Computed values

TlLaZnSe₃ in Cmcm, orthorhombic by r2SCAN+rVV10 shifted to the HSE06 gap -> calculated absorption threshold measured from the band-gap energy 0.10 eV, threshold energy for direct absorption of 10 per micrometer 3.41 eV, direct-transition absorption coefficient α(589 nm) 0.00 per μm, maximum theoretical PV efficiency for a 0.5-micrometer-thick absorber (direct absorption only) 8.9 %
Zn₃(AsO₄)₂ (zinc arsenate) in P2₁/c, monoclinic by r2SCAN -> convex hull distance ΔE_hull 0.0 meV/atom, cohesive energy per atom 4.06 eV atom⁻¹, D_calc 4.93 g/cm^3 [measured: Zn3(AsO4)2 (phase not stated): density = 4.913 g/cm³ (288 K)]